triclinic rhenium ditelluride (ReTe2) (#2) by r2SCAN+rVV10 => electron affinity (EA) of a single layer 3.77 eV, monolayer thickness t (top to bottom atomic plane) 4.13 Å, single-layer strain on separation from the parent crystal 0.0 %, bulk interlayer spacing 7.00 Å, minimum interlayer atom–atom distance 3.93 Å
triclinic Tl2IF5 (#2) by r2SCAN+rVV10 => electron affinity (EA) of a single layer 2.99 eV, monolayer thickness t (top to bottom atomic plane) 3.65 Å, bulk interlayer spacing 5.80 Å, minimum interlayer atom–atom distance 2.99 Å